crystal	symmetry	case	functional	calculated surface band gap [eV]
majindeite (Mg2Mo3O8)	-	(10-10) surface plane, terminated by 2 O over Mg2O2	r2SCAN+U	0.76
CsNb(PO4)2(101)	C2/m	terminated by O over O and 2 O	r²SCAN	2.27
ZnCoF6(01-12)	R-3	terminated by F over 2 F	r2SCAN+U	1.78
CuAuSe4	P21/m	(100) surface, ending in Cu over Se	r²SCAN	0.11
C9H4FeN2O4(10-3)	P2_1/c	terminated by O (out of ON) over H, C (out of FeC2ON), a half-occupied layer of C4O2H2, FeCON (out of FeC2ON), C2OH, ON, C6H2, N (out of ON) and C2OH	r2SCAN+rVV10	0.91
GeVTe6(20-1)	C2/m	terminated by Te over Te and Te	r2SCAN+rVV10	0.22
Na2CdCl4(110)	Pbam	terminated by Na over Cl	r²SCAN	4.04
vlodavetsite (Ca2Al(SO4)2ClF2·4H2O)	-	(100) surface plane, terminated by O over O2H2	r²SCAN	5.74
Ba2ZrF8(001)	Pnma	terminated by 2 F over F	r²SCAN	6.14
Na2CuAs(100)	Cmcm	terminated by Na over CuAs	r²SCAN	0.86
α-Bi2Te3(01-111)	-	terminated by Te (out of BiTe) over Bi (out of BiTe) and Te	r2SCAN+rVV10	0.59
CdSe(10-10)	P6_3mc	terminated by a half-occupied layer of Cd2Se2 over CdSe	r2SCAN+rVV10	1.05
orthorhombic BaCu2S2(210)	-	terminated by Cu over Cu and Ba	r²SCAN	1.33
Na2ZnS2(101)	Ibam	terminated by Na over S	r²SCAN	3.10
ordered CuBSe0.5S1.5(30-1)	C2	terminated by S over Cu	r²SCAN	0.96
WMo2O6(001)	P4_2/mnm	terminated by Mo over 2 O	r2SCAN+U	1.24
AgFe2Mo3O12(010)	P-1	terminated by O over O and AgO	r2SCAN+U	0.76
BaRu2O6(10-11)	P-31m	terminated by 2 O over Ru	r²SCAN	0.55
orthorhombic Ta3N5(100)	-	terminated by Ta3N5 over Ta3N5	r²SCAN	0.91
C8H12MnN10O2(010)	Cc	terminated by H over H, H, H, 2 C, NH, N (out of ON2), C, C, H, N, ON (out of ON2), N, Mn and H	r2SCAN+rVV10	2.55
NaVSi2O6	C2/c	(110) surface, ending in O over VO	r2SCAN+U	1.31
KLi2(OH)3(001)	P2_1/m	terminated by H over O	r2SCAN+rVV10	4.39
BaMnP2O7(011)	P2_1/c	terminated by Ba over O, Mn and O	r2SCAN+U	3.71